First-principles data

Li on CdS(0001) by r²SCAN with HSE06 band edges (remark: this method failed a lab check: a barrier's change between two contacts on one III–V crystal; this method failed a lab check: a barrier's change between two nitrides or other such compounds on Si or Ge) => electron barrier -0.29 eV, hole barrier 2.45 eV
P-6m2 WN(10-10) on F-43m GaSb(100) by r²SCAN+rVV10 with HSE06 band edges (remark: this method failed a lab check: a barrier's change between two metals on one substrate) => electron barrier 0.897 eV, hole barrier -0.283 eV
chromium in contact with gallium nitride (0001) by r²SCAN with HSE06 band edges (remark: this method failed its lab check) => electron barrier 0.97 eV, hole barrier 2.18 eV; vs experiment: Cr on GaN: Schottky barrier for electrons 0.58 eV (chemically cleaned, air-exposed surface, C-V)
hexagonal carbon (0001) on trigonal magnesium bromide (0001) by r²SCAN+rVV10 with HSE06 band edges (remark: this method failed a lab check: a barrier's change between two metals on one substrate) => electron barrier 2.19 eV, hole barrier 3.27 eV
CuZn (110) coating on yttrium orthosilicate (001) by r²SCAN+rVV10 with HSE06 band edges => electron barrier 2.84 eV
cubic tetrairon nitride (110) on rhombohedral bismuth ferrite (11-20) by r²SCAN+rVV10 with HSE06 band edges (remark: this method failed a lab check: a barrier's change between two metals on one substrate) => electron barrier 1.67 eV, hole barrier 1.71 eV
Bi on BAs(001) by r²SCAN with HSE06 band edges (remark: this method failed a lab check: a barrier's change between two contacts on one III–V crystal; this method failed a lab check: a barrier's change between two nitrides or other such compounds on Si or Ge) => electron barrier 1.31 eV, hole barrier 0.45 eV
Pm-3m LaB6(111) on P-3m1 SnS2(0001) by r²SCAN+rVV10 with HSE06 band edges (remark: this method failed a lab check: a barrier's change between two metals on one substrate) => electron barrier 0.22 eV, hole barrier 2.07 eV
HfRh in contact with zinc telluride (001) by r²SCAN with HSE06 band edges (remark: this method failed its lab check) => electron barrier 0.70 eV, hole barrier 1.26 eV
dirhodium phosphide in contact with zinc oxide (000-1) by r²SCAN with HSE06 band edges (remark: this method failed its lab check) => electron barrier 0.81 eV, hole barrier 1.69 eV
Ca5Si3 in contact with SiGe (001) by r²SCAN with HSE06 band edges => electron barrier 0.411 eV, hole barrier 0.623 eV
ZrCr2 in contact with gallium nitride (000-1) by r²SCAN with HSE06 band edges (remark: this method failed its lab check) => electron barrier 1.23 eV, hole barrier 1.92 eV